{"formula": "CsNa₂Au₃Bi₂", "sg": "R3̄m", "xc": "HISS+SOC", "remark": "doubtful: the gap is so narrow that the bands may be crossed or inverted", "calculated E_g (direct) [eV]": 0.062}
{"formula": "KNaTa₂O₆", "sg": "Amm2", "xc": "LDA", "calculated E_g (direct) [eV]": 2.271}
{"formula": "BeHg₄Te₅", "case": "(010) film, about 9 Å thick, orientation given in the ordered crystal's axes, with selenium in place of the outermost tellurium", "xc": "HSE06", "calculated E_g (direct) [eV]": 1.360}
{"formula": "GaIn₅As₃Sb₃", "sg": "Pmm2", "case": "+2.4% uniaxial strain parallel to [100]", "xc": "r²SCAN", "remark": "doubtful: the gap is so narrow that the bands may be crossed or inverted", "calculated E_g (direct) [eV]": 0.034}
{"formula": "perovskite potassium magnesium fluoride", "sg": "Pm3̄m", "xc": "PBEsol", "calculated E_g (direct) [eV]": 7.455}
{"formula": "Cd₃ZnS₃Te(112̄0) surface", "sg": "R3m", "case": "4.1-Å-thick slab", "xc": "HSE06", "calculated E_g (direct) [eV]": 1.709}
{"formula": "Ti3N2O3", "sg": "Cmcm", "xc": "PBEsol+U", "calculated E_g (direct) [eV]": 1.940}
{"formula": "LuSc3GaN5", "sg": "R3m", "xc": "HSE06", "calculated E_g (direct) [eV]": 2.314}
{"formula": "LaScAg₂Cd₂P₄", "sg": "P3m1", "xc": "PBE0", "calculated E_g (direct) [eV]": 2.066}
{"formula": "Ga2InP2As", "sg": "Pmm2", "xc": "HSE06", "calculated E_g (direct) [eV]": 1.556}
{"formula": "Rb₂AuBr", "sg": "Cmcm", "case": "at the lattice parameters of Rb₂AuCl", "xc": "WC", "calculated E_g (direct) [eV]": 0.186}
{"formula": "8H-ZnS", "sg": "P63mc", "case": "+2.4% biaxial strain in the (11-20) plane, other dimensions held", "xc": "r²SCAN", "calculated E_g (direct) [eV]": 2.430, "measured": "unstrained ZnS (8H, P63mc): band gap 3.83 eV"}